Simulation summary

We ran r²SCAN on In3Nd10Te3 (space group P-62m, hexagonal) and found that its cell volume V (Z = 1) is 501.6 Å³.
We ran r²SCAN on WCaS4 (space group I41/a, tetragonal) and found that its cell volume V (Z = 4) is 585.9 Å³.
When AuGaTe2 (space group R-3m, rhombohedral) is calculated with GGA-PBEsol, the cell volume V (hexagonal axes) is 283.6 Å³ and the number of formula units Z is 3.
When Pb3KCs4F12 (space group Im-3m, cubic) is calculated with r²SCAN, the cell volume V is 876.8 Å³ and the number of atoms in the cell is 40.
When LaAg3Si2 (space group P6/mmm) is calculated with GGA-PBEsol, the cell volume V is 114.3 Å³, the number of atoms in the cell is 6 and the volume per atom is 19.04 Å³.
We ran HSE on Al2CuAgS4 (space group I-42m, tetragonal) and found that its cell volume V is 318.1 Å³ and its number of formula units Z is 2.
We ran GGA-PBE on Ni3Pt3Si2 (space group Pmmm, orthorhombic) and found that its cell volume V is 103.4 Å³ and its number of formula units Z is 1.
We ran GGA-PBEsol on Ru3WTa4 (space group P4/mmm, tetragonal) and found that its cell volume V (Z = 1) is 126.0 Å³ and its volume per atom is 15.75 Å³.